{"compound": "CoAg2AuIn2", "space_group": "P-4m2", "system": "on the lattice of CoPd2AuIn2", "method": "HSE06 hybrid DFT", "near-Fermi-level density of states (DOS, window half-width ≈ 0.2 eV) [states/eV per atom]": 0.361}
{"compound": "hcp Co", "space_group": "P63/mmc", "system": "+4.5% shear strain between [1-100] and [0001]", "method": "r2SCAN meta-GGA", "near-Fermi-level density of states (DOS, window half-width ≈ 0.2 eV) [states/eV per atom]": 0.612, "average electron speed at the Fermi level [10⁵ m/s]": 4.009, "spin polarization ratio near the Fermi energy [%]": -59.40}